crystal  space group  method  result
CaPdCuZn  R3m  r2SCAN  unit-cell volume (hexagonal axes) 233.7 Å³; number of formula units Z 3; volume per atom 19.48 Å³
K2SeBr6  Fm-3m  PBEsol  unit-cell volume 1110 Å³; number of atoms in the cell 36
ordered SrZr0.5Ti0.5O3  Fm-3m  PBEsol  unit-cell volume (40 atoms) 517.2 Å³
LaTeCl  Pnma  r2SCAN  unit-cell volume 344.6 Å³; number of formula units Z 4; volume per atom 28.72 Å³